- Cd1 Mg3 O6 Zn2 (space group Pm): SevenNet-0 (machine-learned potential) conventional cell volume (12 atoms) 156.8 Å³
- ScPtAu2 (space group P4/mmm): hybrid DFT (HSE06) conventional cell volume 68.97 Å³, number of atoms in the cell 4